With the Bethe-Salpeter equation for an X-ray absorption spectrum (on r2SCAN's bands), we obtain for Ca2Cu2OI5 (space group C2/m) (element: O) a BSE-calculated cross-section σ at the first peak of the oxygen K-edge NEXAFS spectrum of 5.07 Mb.